Calculated properties

compound  space group  method  remark  result
Cs4Ni3O5(O2)  C2/m  r2SCAN+U  -  computed least direct gap 1.11 eV; computed band gap with spin-orbit coupling 1.10 eV
monoclinic Tl3PrSm2Se6 (thallium praseodymium samarium selenide)  C2/m  r2SCAN+rVV10  4f levels left out  computed least direct gap 2.02 eV; computed band gap with spin-orbit coupling 1.30 eV; computed least direct gap with spin-orbit coupling 1.86 eV
tetragonal Ba4As2Se  I-42d  r2SCANh  -  computed least direct gap 1.99 eV; computed band gap with spin-orbit coupling 1.91 eV; density 5.21 g/cm³; energy above competing phases -32 meV/atom
monoclinic Pr3CCl5  C2/c  HSE06  4f levels left out  computed least direct gap 3.20 eV
orthorhombic BaYCuSe3 (barium yttrium copper selenide)  Cmcm  HSE06  -  computed least direct gap 2.09 eV; computed band gap with spin-orbit coupling 1.72 eV
CeMgTeO6  P-31c  r2SCAN  -  computed least direct gap 1.86 eV; computed band gap with spin-orbit coupling 1.76 eV
triclinic Y4Al4O11 (yttrium aluminum oxide)  P1  HSE06  -  computed least direct gap 3.01 eV; computed band gap with spin-orbit coupling 2.77 eV
orthorhombic GeSb2O5  Cmc21  r2SCANh  -  computed least direct gap 3.61 eV; density 5.72 g/cm³
trigonal TiGdSbO6  P312  HSE06  -  computed least direct gap 4.75 eV; computed band gap with spin-orbit coupling 4.62 eV
orthorhombic CoCu2GeSe4  Pmn21  HSE06  -  computed least direct gap 1.39 eV
monoclinic CdZn2Se3 (cadmium zinc selenide)  Cc  HSE06  -  computed least direct gap 2.07 eV; computed band gap with spin-orbit coupling 1.94 eV
Cs2ZnSiS4  Fddd  HSE06  -  computed least direct gap 4.52 eV; computed band gap with spin-orbit coupling 4.45 eV